{"formula": "(11-20) Ga2Al2BAs5 surface", "sg": "R3m, rhombohedral", "case": "t_film = 7.8 Å", "xc": "HISS", "VBM depth below vacuum [eV]": 5.80}
{"formula": "Ta(110)/ThO2(110) (fluorite structure) stack", "xc": "r²SCAN+rVV10", "remark": "this method failed a lab check: a work of adhesion's change between two substrates", "work of separation W_sep [J/m²]": 1.68, "effective work of adhesion min(W_sep, 2γ_metal) [J/m²]": 1.68, "wetting angle [deg]": 114}
{"formula": "BeP", "sg": "C2/m, monoclinic", "xc": "r²SCAN", "energy above the convex hull [meV atom⁻¹]": 65, "cohesion energy [eV/atom]": 3.88, "crystallographic density Dx [g/cm^3]": 2.23}
{"formula": "Zn4SeS3", "sg": "P-43m, cubic", "case": "vacancy on the sulfur sublattice (VS)", "xc": "r²SCAN with HSE06 band edges", "number of singly occupied orbitals in the +2 charge state": 0.00, "number of singly occupied orbitals in the 0 charge state": 0.00, "number of singly occupied orbitals in the -1 charge state": 1, "number of singly occupied orbitals in the -2 charge state": 0.00}
{"formula": "Sc4ZrAu5", "sg": "Pmmm, orthorhombic", "xc": "r²SCAN", "magnetisation μ0M [T]": 0.047, "spin polarization at EF [%]": 9}
{"formula": "FrNpSe2", "sg": "P63/mmc, hexagonal", "xc": "r²SCAN+rVV10", "mean Fr Bader volume [Å^3]": 41.7, "mean Np Bader volume [Å^3]": 22.7, "mean Se Bader volume [Å^3]": 37.3}
{"formula": "lanthanum aluminum germanide", "sg": "I41md, tetragonal", "xc": "r²SCAN", "reflectance dip wavelength [nm]": 510, "reflectance at the dip [%]": 42}
{"formula": "NbPt4S6Se4", "sg": "P3m1, trigonal", "case": "+2.4% axial strain in the [11-20] direction", "xc": "HSE06", "near-Fermi-level density of states (DOS, window half-width ≈ 0.4 eV) [states/eV per atom]": 0.136}